DFT results

Q: What does DFT (PBEsol) give for LaLuO3 (space group P-6m2)?
A: The unit cell volume (5 atoms) is 98.20 Å³.